DFT results

Crystal & Space group & Method & Result \\
\hline
CaTi$_{2}$O$_{5}$ & Cmcm, orthorhombic & DFT (r2SCAN) & volume of the conventional unit cell (Z = 4) 402.9 Å³ \\
Nb$_{3}$WNi$_{4}$Ge$_{4}$ & Pm, monoclinic & DFT (PBEsol) & cell volume 165.0 Å³; number of atoms in the cell 12 \\
Gd$_{3}$Ni$_{2}$B$_{2}$N$_{3}$ & I4/mmm, tetragonal & DFT (r2SCAN) & unit cell volume (Z = 2) 248.2 Å³ \\
ordered PtS$_{1.75}$Te$_{0.25}$ & R3m, rhombohedral & DFT (PBEsol) & cell volume (hexagonal axes) 773.1 Å³; number of atoms in the cell 36 \\
NaLi$_{2}$BiBr$_{6}$ & R3, rhombohedral & WC & unit cell volume (hexagonal axes) 836.8 Å³; number of atoms in the cell 30 \\
SrOs$_{2}$O$_{6}$ & P-31m, trigonal & DFT (LDA) & cell volume V (Z = 1) 119.4 Å³ \\
CsEuTe$_{2}$ & P6$_{3}$/mmc, hexagonal & DFT (PBEsol) & unit cell volume 319.6 Å³; number of atoms in the cell 8 \\
SrRh$_{2}$Sn$_{2}$ & I4/mmm, tetragonal & rev-vdW-DF2 & volume of the conventional unit cell (10 atoms) 235.1 Å³ \\
TlF & Fm-3m, cubic & revPBE & unit cell volume 196.6 Å³; number of formula units Z 4 \\
Sc$_{2}$FeGa$_{3}$ & P6$_{3}$/mmc, hexagonal & DFT (r2SCAN) & conventional cell volume 197.9 Å³; number of formula units Z 2; volume per atom 16.49 Å³ \\
Ga$_{4}$NP$_{2}$As & Cm, monoclinic & MACE-MPA-0 (machine-learned potential) & unit cell volume 302.5 Å³; number of atoms in the cell 16 \\
CeCuAl & P-62m, hexagonal & PET-OMat-S (machine-learned potential) & volume of the conventional unit cell (9 atoms) 178.9 Å³; volume per atom 19.87 Å³ \\